r²SCAN+SOC run on MgScPt (space group Cmcm) finished: unit cell volume (12 atoms) = 222.7 Å³
HSE06 run on monoclinic Ba2Ta2O7 (space group C2/m) finished: unit cell volume (22 atoms) = 452.6 Å³
HSE06 run on Zn5GeF12 (space group C2/m) finished: unit cell volume = 446.0 Å³, number of atoms in the cell = 36
PET-MAD-S 1.6 (machine-learned potential) run on tetragonal In2NP (space group P-4m2) finished: unit cell volume (4 atoms) = 80.67 Å³, volume per atom = 20.17 Å³
AM05 run on orthorhombic W2C (ditungsten carbide) (space group Pbcn) finished: unit cell volume = 146.4 Å³, number of formula units Z = 4
PBEsol run on LiBeSb (space group P63mc) finished: unit cell volume = 98.88 Å³, number of formula units Z = 2, volume per atom = 16.48 Å³
r²SCAN+rVV10 run on tetragonal ZnBeS2 (space group P-4m2) finished: unit cell volume (Z = 1) = 66.96 Å³
r²SCAN+rVV10 run on trigonal Hf3S5Se (space group P3m1) finished: unit cell volume = 204.6 Å³, number of atoms in the cell = 9
r2SCAN run on tetragonal LiPd6Zn2 (space group P4_2/mnm) finished: unit cell volume (18 atoms) = 252.0 Å³
r2SCAN run on cubic PtZn2Ga (space group Fm-3m) finished: unit cell volume = 235.2 Å³, number of formula units Z = 4
MACE-MPA-0+D3(BJ) (machine-learned potential) run on monoclinic HfSnPtSe6 (space group Cm) finished: unit cell volume (Z = 2) = 426.6 Å³
r²SCAN+rVV10 run on monoclinic MgSe2 (space group C2/m) finished: unit cell volume = 145.8 Å³, number of atoms in the cell = 6, volume per atom = 24.30 Å³
SCAN+rVV10 run on tetragonal RbAlF2Cl2 (space group P4/mmm) finished: unit cell volume (Z = 1) = 112.6 Å³
r2SCAN run on VMn3P4 (space group Pm) finished: unit cell volume (8 atoms) = 106.6 Å³
PBE run on cubic Pr6IrNi6Ga16 (space group Fm-3m) finished: unit cell volume (Z = 4) = 2078 Å³, volume per atom = 17.91 Å³
r2SCAN run on rhombohedral BaAgIn2 (space group R-3m) finished: unit cell volume (hexagonal axes, 12 atoms) = 373.4 Å³
SevenNet-0+D3(BJ) (machine-learned potential) run on Ga2BP3 (space group Pm) finished: unit cell volume = 201.1 Å³, number of formula units Z = 2
SevenNet-l3i5 (machine-learned potential) run on tetragonal AgLaTiO4 (space group I4mm) finished: unit cell volume (Z = 2) = 187.4 Å³, volume per atom = 13.39 Å³
PBEsol run on rhombohedral CoRh3As4S4 (space group R3) finished: unit cell volume (hexagonal axes, 36 atoms) = 555.2 Å³
rVV10 run on tetragonal Mn4Fe3Ni (space group I4/mmm) finished: unit cell volume = 185.7 Å³, number of atoms in the cell = 16, volume per atom = 11.60 Å³
MACE-MPA-0 (machine-learned potential) run on tetragonal GeY2S4 (space group I-4m2) finished: unit cell volume = 334.4 Å³, number of formula units Z = 2
LDA run on ZnGeN2 (space group P-6m2) finished: unit cell volume (4 atoms) = 48.86 Å³, volume per atom = 12.22 Å³
PBEsol run on TiAlTa2C4 (space group P2/m) finished: unit cell volume = 82.98 Å³, number of atoms in the cell = 8
r2SCAN run on trigonal Ba3Au2Cd2As4 (space group P-3m1) finished: unit cell volume (Z = 1) = 303.9 Å³, volume per atom = 27.63 Å³